Simulation summary

When Li2BiAsO6 in R3 is calculated with SCAN, the cell volume V (hexagonal axes) is 324.1 Å³, the number of atoms in the cell is 30 and the volume per atom is 10.80 Å³.

When Ti2NbN in R-3m is calculated with r2SCAN, the volume of the conventional unit cell (hexagonal axes) is 166.3 Å³ and the number of formula units Z is 3.

When NiAu2 in C2/m is calculated with PBEsol, the volume of the conventional unit cell (Z = 4) is 177.5 Å³.

We ran r2SCAN+rVV10 on trigonal GST427 and found that its unit cell volume (hexagonal axes) is 1121 Å³ and its number of atoms in the cell is 39.